Calculated properties

Q: What does r2SCAN give for Cd3HgZn2Te3Se3 in Cm?
A: The volume of the unit cell is 715.2 Å³ and the number of atoms in the cell is 24.

Task: estimate the SevenNet-0 (machine-learned potential) result for PbTi₃ in P6₃/mmc, #194.
Answer: volume of the unit cell (Z = 2) 150.1 Å³

Q: What does vdW-DF3-opt2 give for nevskite (bismuth monoselenide) in P3̄m1, #164?
A: The unit cell volume is 356.9 Å³, the number of formula units Z is 6 and the volume per atom is 29.74 Å³.

Q: What does PBEsol give for SiGeS₂Se₂ in P1, #1?
A: The volume of the unit cell is 146.9 Å³ and the number of atoms in the cell is 6.

Task: estimate the r2SCANh result for ThBeO₃ in Pm3̄m, #221.
Answer: cell volume V (Z = 1) 48.00 Å³

Q: What does r2SCAN give for Hf₂ScKO₆ in P4/mmm, #123?
A: The cell volume V is 132.4 Å³ and the number of formula units Z is 1.

Task: estimate the r2SCAN result for IrV₂B₂ in Pnnm, #58.
Answer: cell volume V (20 atoms) 202.4 Å³ and volume per atom 10.12 Å³

Task: estimate the r2SCAN+U+rVV10 result for VSbO₄Se in P2₁, #4.
Answer: cell volume V (Z = 6) 585.1 Å³

Q: What does r2SCAN give for Pd₂SrBa₂ in R3̄, #148?
A: The conventional cell volume (hexagonal axes) is 1544 Å³, the number of atoms in the cell is 45 and the volume per atom is 34.31 Å³.

Task: estimate the PET-OMAD-S (machine-learned potential) result for vacancy-ordered double perovskite potassium hexabromostannate in Fm3̄m, #225.
Answer: unit cell volume (36 atoms) 1165 Å³ and volume per atom 32.36 Å³

Task: estimate the SevenNet-0 (machine-learned potential) result for BiCuSr in P4/nmm, #129.
Answer: volume of the conventional unit cell 168.1 Å³ and number of formula units Z 2

Task: estimate the OFR2 result for RhGe₂ in Fm3̄m, #225.
Answer: unit-cell volume (12 atoms) 202.2 Å³